crystal	symmetry	theory	result
K₂BiO₂Cl	P2/c, no. 13	HSE06+D3	unit cell volume 274.2 Å³; number of atoms in the cell 12
MgZn₂O₃	Cc, no. 9	PBEsol	cell volume V (24 atoms) 284.3 Å³; volume per atom 11.85 Å³
Ba₄TeSeH₄	Cmmm, no. 65	r²SCAN	volume of the unit cell (Z = 2) 514.9 Å³
Li₃Al₂	R3̄m, no. 166	r2SCAN+D3	cell volume (hexagonal axes) 235.1 Å³; number of formula units Z 3; volume per atom 15.67 Å³